Simulation summary

[r2SCAN] orthorhombic CdErCsTe3 (Cmcm, orthorhombic): Frohlich binding (hole) = 26 meV, Frohlich binding (electron) = 28 meV